crystal & space group & functional & result \\
\hline
TiV$_{5}$Sb$_{2}$ & #115 & optB86b-vdW & unit cell volume 121.5 Å³; number of formula units Z 1; volume per atom 15.19 Å³ \\
RbLaAl$_{2}$As$_{2}$ & #6 & PBE+D4 & unit cell volume (Z = 1) 195.5 Å³ \\
CSi$_{9}$ & #160 & HSEsol & unit cell volume (hexagonal axes) 536.3 Å³; number of formula units Z 3 \\
rock-salt lead selenide & #225 & DFT-PBEsol & unit cell volume (8 atoms) 227.7 Å³ \\
W$_{2}$MoS$_{6}$ & #156 & rVV10 & unit cell volume (9 atoms) 166.9 Å³ \\
TaNb2C3 & Immm & DFT-PBE & unit cell volume 134.6 Å³; number of atoms in the cell 12 \\
Ge$_{5}$Si & #164 & DFT-PBEsol & unit cell volume 269.1 Å³; number of atoms in the cell 12; volume per atom 22.42 Å³ \\
LiZnGaSi$_{3}$S$_{3}$ & #26 & r2SCAN+rVV10 & unit cell volume (Z = 8) 1427 Å³ \\